formula  symmetry  method  phonon contribution to the Helmholtz free energy (T = 50 K) [meV/atom]  phonon contribution to the Helmholtz free energy (T = 100 K) [meV/atom]  phonon contribution to the Helmholtz free energy (T = 200 K) [meV/atom]  phonon contribution to the Helmholtz free energy (T = 298 K) [meV/atom]  phonon contribution to the Helmholtz free energy (T = 600 K) [meV/atom]  phonon contribution to the Helmholtz free energy (T = 1000 K) [meV/atom]
KNaCdO₂  C2/c  r²SCAN  40  36  19  -8  -131  -353
K₂MnTe₂  Ibam  r2SCAN+rVV10  18  11  -19  -60  -230  -516
Gd₃FeAlS₇  P6₃  r²SCAN  37  34  17  -11  -136  -360
MgCuAs  P4/nmm  r²SCAN  28  24  4  -28  -168  -413
HfS₂ (hafnium(IV) sulfide)  Fd3̄m  r²SCAN  38  35  18  -8  -130  -351
Gd₃BiO₇  P1̄  r²SCAN  55  53  42  21  -78  -267
CuMnCrS4  Imma  r²SCAN  45  43  31  9  -97  -296
LiEuP4O12  C2/c  r²SCAN  97  96  88  75  3  -142
NaLiAl₂Te₄  I4̄  r2SCAN+rVV10  30  24  0.0  -35  -183  -438
SnN₂Se₂  C2/m  r2SCAN+rVV10  48  41  14  -24  -182  -447
K₂CaZrSe₄  P2/m  r2SCAN+rVV10  25  21  -2  -35  -182  -436
BaAu₂GeSe₄  I222  r2SCAN+rVV10  21  13  -16  -57  -225  -508
C49-titanium disilicide  -  r²SCAN  55  54  46  30  -58  -232
SrTa2O6  Pnma  r²SCAN  66  64  54  37  -52  -226
CaYAuTe₃  P2₁/m  r2SCAN+rVV10  17  9  -22  -65  -241  -534
ZrIr  Cmcm  r²SCAN  25  21  -2  -35  -182  -436
hP12-tungsten diboride  P6₃/mmc  r²SCAN  89  88  82  70  2  -140
indium monoantimonide-IV  Cmcm  r2SCAN+rVV10  14  5  -29  -75  -261  -567
Se₂O₅ (diselenium pentoxide)  P2₁/c  r2SCAN+rVV10  70  67  54  34  -64  -247
Ca₃MgO₄  Cmmm  r²SCAN  57  56  48  32  -56  -230
BiP3O9  P21/c  r²SCAN  95  93  84  69  -8  -161
Tl4CdI6  P4/mnc  r2SCAN+rVV10  7  -7  -51  -107  -323  -671
CaAl2Te4  P4/nbm  r2SCAN+rVV10  27  21  -3  -39  -190  -450
Ba2CaIn2As4  C2/m  r2SCAN+rVV10  21  15  -11  -49  -209  -481
MgSO₄·5H₂O  P1̄  r2SCAN+rVV10  194  193  187  176  119  1
ZnPtO3  R-3  r²SCAN  68  66  57  41  -45  -213
Ag₂HgGeTe₃S  Cm  r2SCAN+rVV10  20  11  -21  -64  -240  -533
Sr₃PBr₃  I4₁32  r2SCAN+rVV10  21  15  -12  -50  -212  -485
double perovskite NiMnSc₂O₆  -  r2SCAN+U  71  70  64  50  -26  -182
perovskite TlCoF₃  -  r2SCAN+U  35  31  12  -17  -148  -381
Ba₄NdMn₃O₁₂  R3̄m  r2SCAN+U  54  51  37  15  -91  -289
Ca₂MgO₃  P3̄m1  r²SCAN  59  58  51  36  -48  -216